SmRhGe (Pnma)
functional: r2SCAN
superconducting transition temperature for μ* = 0.10 without 4f moments: 2.0 K
superconducting transition temperature for μ* = 0.16 without 4f moments: 0.73 K

DyNi4B (P6/mmm)
functional: r2SCAN
superconducting transition temperature for μ* = 0.10 without 4f moments: 0.00 K
superconducting transition temperature for μ* = 0.16 without 4f moments: 0.00 K

TmCoSi2 (Cmcm)
functional: r2SCAN
superconducting transition temperature for μ* = 0.10 without 4f moments: 1.6 K
superconducting transition temperature for μ* = 0.16 without 4f moments: 0.37 K